Computed values

IrRh<sub>2</sub>Al<sub>3</sub> (P4/mmm) / MS-PBEl / volume: 13.3 Å³ per atom
γ-Sr<sub>2</sub>GeSe<sub>4</sub>, interstitial Sr, at the allowed chemical potentials that minimize its formation energy / r²SCAN+rVV10 with HSE06 band edges (remark: further charges may be stable) / formation energy with Fermi level in mid gap: 1.53 eV
Ta2NbVO10 (P-4m2) / TM (remark: doubtful) / electron effective mass: 1.01 electron masses
C<sub>24</sub>H<sub>32</sub>CuN<sub>8</sub>O<sub>4</sub>S<sub>2</sub> (P-1) / r²SCAN+rVV10 / site moments (Cu): 0.68 μB
Ba<sub>2</sub>PdAuAl<sub>4</sub> (Amm2) / r²SCAN / width of hyperbolic range: 0.00 eV / mean interband ε2 from 800 to 2500 nm: 29
Zr<sub>2</sub>Ti<sub>2</sub>Zn (Cmmm), at the lattice parameters of Zr<sub>2</sub>Ti<sub>2</sub>Ag / PET-OMat-S (machine-learned potential) / shear modulus (Hill average): 23.11 GPa / Young's modulus (Hill average): 63.11 GPa / Poisson's ratio (Hill average): 0.365 / longitudinal speed of sound in a polycrystal: 4.342 km/s / transverse speed of sound in a polycrystal: 1.999 km/s / elastic Debye temperature: 248.2 K
TaNbV<sub>3</sub> (Cm) / optB86b-vdW / density of states within about 0.2 eV of the Fermi level: 1.547 states/eV per atom
Sr3CoO5 (I4/mcm) / HSE06 / sizes of the largest moments within atomic spheres (Co): 3.04 μB / sizes of the largest moments within atomic spheres (O): 0.37 μB
Ca<sub>2</sub>SnO<sub>4</sub> (Pbam), neutral O vacancy, 4h site at (0.14, 0.81, 0.5), O-rich conditions / r²SCAN / unrelaxed formation energy: 5.62 eV / change of net moment: 0.0 μB
ordered MgTe<sub>0.25</sub>Se<sub>0.75</sub> (R3m), free carriers (electrons) / r²SCAN + SOC / highest power factor over relaxation time (300 K): 1.9 ×10¹⁰ W/(m K² s) / highest power factor over relaxation time (600 K): 7.0 ×10¹⁰ W/(m K² s) / highest power factor over relaxation time (900 K): 18 ×10¹⁰ W/(m K² s)
Sr<sub>3</sub>SiO<sub>5</sub> (P6<sub>3</sub>mc) / HSE06 / computed least direct gap: 4.22 eV
W<sub>2</sub>B (I4/mcm) / r²SCAN / unscreened plasma energy of free electrons: 6.12 eV / least unscreened plasma energy over polarisations: 5.85 eV / sunlight absorbed by an opaque piece: 41 % / daylight through a 10 nm film: 22 % / width of hyperbolic range: 0.00 eV / mean interband ε2 from 800 to 2500 nm: 25
SrCu<sub>2</sub>Si<sub>2</sub> (I4/mmm), (100) facet, thickness t = 8.3 Å / HSE06 / work function: 3.87 eV
Rb<sub>3</sub>K<sub>3</sub>CaBr<sub>8</sub> (R-3m) / r²SCAN+rVV10 / quadrupole coupling size (K): 1.20 MHz / highest NQR line (K): 0.628 MHz / field gradient Vzz (Ca): 0.163 ×10²¹ V/m² / field gradient's asymmetry (Ca): 0.00 / quadrupole coupling size (Ca): 0.161 MHz / highest NQR line (Ca): 0.034 MHz
SnGeO<sub>3</sub> (R-3) / r²SCAN+rVV10 / elastic constant (C11): 211 GPa / elastic constant (C12): 68.6 GPa / elastic constant (C13): 10.7 GPa / elastic constant (C33): 27.7 GPa / elastic constant (C44): 16.3 GPa / elastic constant (C14): 3.1 GPa
CaYCuSi<sub>3</sub> (Fmmm) / r²SCAN / permittivity at 633 nm (ε1): 11 / permittivity at 633 nm (ε2): 17
TaPd12 (Im-3) / GGA-PBEsol / volume: 15.3 Å³ per atom
NiO (R-3m), +1.5% [1-100] uniaxial strain, lateral dimensions fixed / PBEsol+DMFT / largest lasting moment of a d shell in the paramagnet: 1.881 μB / largest instantaneous moment of a d shell: 1.911 μB
YBiO4 (P2/c), Y vacancy / r²SCAN with HSE06 band edges / unpaired electrons (charge +2): 1 / unpaired electrons (charge +1): 0.00 / unpaired electrons (charge -1): 0.00 / unpaired electrons (charge -3): 0.00
GdCoTeO6 (P-31c) / r²SCAN+U / mean spins with what they induce (Gd): 7 μB
Sr<sub>3</sub>FeScO<sub>6</sub> (R-3c), for T = 300 K / r²SCAN+U / median speed (heat carriers along the best direction): 3.2 km/s / median lifetime (heat carriers along the best direction): 2.8 ps
RhPt<sub>2</sub>Au (P4mm) / HSE06 / computed band gap: 0.00 eV
RbGeVTe3 (P21/m) / r²SCAN+rVV10 / magnetisation: 0.12 T
KHgCo<sub>2</sub>Cl<sub>8</sub> (P-1) / r²SCAN+U+rVV10 / field gradient Vzz (K): -0.41 ×10²¹ V/m² / field gradient's asymmetry (K): 0.81 / quadrupole coupling size (K): 0.599 MHz / highest NQR line (K): 0.330 MHz / field gradient Vzz (Co): -5.03 ×10²¹ V/m² / field gradient's asymmetry (Co): 0.13